Simulation summary

formula & space group & theory & electron density of states mass [m_e] & effective density of conduction states at 300 K [per cm³] & distance to the next conduction band [eV] & hole mass [m_e] & hole density of states mass [m_e] & effective density of valence states at 300 K [per cm³] \\
\hline
K₂CeMgTe₄ & No. 10 & r²SCAN+rVV10 & 35 & 5.2e+21 & 0.00 & 1.9 & 3.2 & 1.4e+20 \\